{"compound": "Fe₄Mn₈In₃Ga", "space_group": "Pm3̄m", "method": "PBEsol+DMFT", "largest lasting moment of a d shell in the paramagnet [μB]": 2.770, "largest instantaneous moment of a d shell [μB]": 3.155}
{"compound": "Ba₂CrNbS₆", "space_group": "C2/m", "method": "r²SCAN", "energy above hull [meV/atom]": 24, "cohesive energy [eV/atom]": 4.82, "density [g/cm³]": 4.40}
{"compound": "CsHS₃", "space_group": "P2₁", "method": "r2SCAN+rVV10", "energy above hull [meV/atom]": 29, "cohesive energy [eV/atom]": 3.04, "density [g/cm³]": 2.87}
{"compound": "K₂Fe₂(SO₄)₃", "space_group": "P2₁2₁2₁", "method": "r2SCAN+U", "elastic constant (C44) [GPa]": 29.5, "elastic constant (C55) [GPa]": 19.5, "elastic constant (C66) [GPa]": 21.2}
{"compound": "magnesium carbodiimide", "space_group": "R3̄m", "system": "-1% biaxial strain in the (11-20) plane", "method": "r²SCAN", "hole mass (harmonic mean over directions) [m_e]": 1.176, "energy relative to the unstrained cell [meV/atom]": 2.082, "mean in-plane stress, positive in tension [GPa]": -3.104}
{"compound": "Fr₂LiHoBr₆", "space_group": "Fm3̄m", "method": "r2SCAN+rVV10", "electron density of states mass [m_e]": 3.5, "effective density of conduction states at 300 K [per cm³]": 1.7e+20, "distance to the next conduction band [eV]": 0.00, "hole mass [m_e]": 1.7, "hole density of states mass [m_e]": 6.7, "effective density of valence states at 300 K [per cm³]": 4.4e+20}
{"compound": "NaPtPS₄", "space_group": "I4/mcm", "method": "HSE06", "computed band gap [eV]": 2.6}
{"compound": "CuC4N2H4Cl2", "space_group": "C2/m", "system": "(001) surface, ending in Cl over 2 H, from the bulk band edges", "method": "HSE06", "surface ionization energy [eV]": 8.1}
{"compound": "MgVRuCo", "space_group": "F-43m", "system": "neutral Mg vacancy, 32-atom cell, from the pure elements", "method": "r²SCAN", "defect formation energy [eV]": 2.3}
{"compound": "KH₂PO₃S", "space_group": "Cm", "method": "PBEsol", "lowest optical phonon at the zone centre (negative if imaginary) [cm⁻¹]": 82.94, "mean electronic relative permittivity": 2.797, "long-wavelength refractive index (mean over directions)": 1.672}
{"compound": "a-Zr₀.₇₆Y₀.₂₄O₁.₈₈", "method": "r2SCAN+rVV10", "remark": "a learned potential made the glass; this method failed its lab check; its conductivities tend to be low", "Allen-Feldman thermal conductivity (600 K) [W/(m K)]": 1.14}
{"compound": "(011̄2) α-trilithium hexahydroaluminate surface", "system": "terminated by LiH₂ over Li", "method": "r²SCAN", "surface energy [J/m²]": 0.5}
{"compound": "La₂Cu₅Zn", "space_group": "Cmcm", "method": "r²SCAN", "unscreened plasma energy of free electrons [eV]": 3.48, "least unscreened plasma energy over polarisations [eV]": 2.53, "lowest plasmon [eV]": 11.93, "plasmonic quality −ε1/ε2 at 633 nm": 0.74, "sunlight absorbed by an opaque piece [%]": 33, "daylight through a 10 nm film [%]": 34}
{"compound": "Si (100) (Fd3̄m) on top of SnF₃ (100) (Fm3̄m)", "method": "r2SCAN+rVV10", "work of separation [J/m²]": 0.98, "shortest distance across [Å]": 1.67}
{"compound": "BaPr₂CoS₅", "space_group": "I4/mcm", "system": "at 600 K", "method": "r²SCAN", "median free path (heat carriers) [nm]": 8.8, "median speed (heat carriers) [km/s]": 2.4, "median lifetime (heat carriers) [ps]": 3.3}
{"compound": "Pd₃CuSn₂", "space_group": "P4/mmm", "method": "MACE-MPA-0 (machine-learned potential)", "lowest optical phonon at the zone centre (negative if imaginary) [cm⁻¹]": 49.92}
{"compound": "Ba₂LaInTe₄", "space_group": "P2/m", "method": "r2SCAN+rVV10 shifted to the HSE06 gap", "computed onset above band gap [eV]": 1.20, "onset of direct absorption at 10 per μm [eV]": 2.57, "direct absorption at 589 nm [per μm]": 7.6, "efficiency of an ideal solar cell 0.5 μm thick by direct absorption [%]": 4.4}
{"compound": "Ti₅AuGa₄", "space_group": "P4/mmm", "method": "r²SCAN", "electrons per atom (filled shells, Ti 3d)": 3.0, "band centre from the Fermi level (filled shells, Ti 3d) [eV]": -1.50, "electrons per atom (filled shells, Au 5d)": 9.6, "band centre from the Fermi level (filled shells, Au 5d) [eV]": -5.33, "electrons per atom (filled shells, Ga 4s)": 1.1, "band centre from the Fermi level (filled shells, Ga 4s) [eV]": -6.97}
{"compound": "BaSr₂In₆O₁₂", "space_group": "P6̄", "method": "r²SCAN", "volume [Å³ per atom]": 14}
{"compound": "ordered Mg₀.₂₅Zn₀.₇₅O", "space_group": "R3̄m", "system": "at 8 GPa", "method": "PBEsol", "volume [Å³ per atom]": 9}
{"compound": "SiPN₃", "space_group": "P2₁", "method": "r2SCAN with spin–orbit coupling", "valence spin splitting [meV]": 0.00, "conduction spin splitting [meV]": 4}
{"compound": "ZnNiScO₄", "space_group": "C2/c", "system": "at 600 K", "method": "r2SCAN+U", "lattice thermal conductivity within one 100 nm grain (a) [W/(m K)]": 5.2, "lattice thermal conductivity within one 100 nm grain (b) [W/(m K)]": 4.6, "lattice thermal conductivity within one 100 nm grain (c) [W/(m K)]": 4.0}
{"compound": "Zr₂Ni₄AlSi₃", "space_group": "P4̄m2", "method": "r²SCAN", "electrons per atom (filled shells, Si 3p)": 3.1, "band centre from the Fermi level (filled shells, Si 3p) [eV]": -3.94}
{"compound": "NaTl2In3Cl6", "space_group": "C2/m", "method": "r2SCAN+rVV10 shifted to the HSE06 gap", "refractive index at long wavelengths": 2.27, "electronic permittivity": 5.15, "refractive index at 589 nm": 2.53, "birefringence at long wavelengths": 0.234, "birefringence at 589 nm": 0.520, "onset of direct absorption at 1 per μm [eV]": 2.34}
{"compound": "Ta₃S₂", "space_group": "Aem2", "system": "at 300 K", "method": "r²SCAN", "cubic forces at classical thermal displacements percent of harmonic": 12, "four phonon percent of heat carrying phonons scattering": 2, "tunnelling percent of conductivity": 1}
{"compound": "Sc₄NiRh₂Ga", "space_group": "R3̄m", "method": "r²SCAN", "unscreened plasma energy of free electrons [eV]": 4.93, "least unscreened plasma energy over polarisations [eV]": 4.73, "lowest plasmon [eV]": 13.40, "plasmonic quality −ε1/ε2 at 633 nm": 0.18, "sunlight absorbed by an opaque piece [%]": 41, "daylight through a 10 nm film [%]": 51}
{"compound": "InSn₄As₅", "space_group": "R3m", "method": "HSE06", "computed least direct gap [eV]": 0.75, "computed band gap with spin-orbit coupling [eV]": 0.61, "computed least direct gap with spin-orbit coupling [eV]": 0.70}
{"compound": "stibnite diantimony trisulfide", "system": "on the r2SCAN+rVV10 structure", "method": "LAK", "computed least direct gap [eV]": 1.80, "lab value": "smallest direct gap = 1.72 eV (single crystal, direct, optical absorption)"}
{"compound": "strontium lanthanum gallate", "space_group": "I4mm", "system": "Mg substitutional on La (Mg_La)", "method": "r2SCAN with HSE06 band edges", "remark": "further charges may be stable", "emission width at 300 K (electron capture at charge 0) [eV]": 0.59}
{"compound": "(111) Mg₆Bi₂N surface", "space_group": "Fm3̄m", "system": "10.4 Å film", "method": "r²SCAN", "surface electron affinity [eV]": 3.3}
{"compound": "C₁₂H₁₀Cl₂HgN₂O₄", "space_group": "P1̄", "method": "HSE06+D3(BJ)", "computed band gap [eV]": 3.4}
{"compound": "Ba2CrPuO6", "space_group": "Fm-3m", "method": "r2SCAN+U", "energy above hull [meV/atom]": 0.0, "density [g/cm³]": 7.78}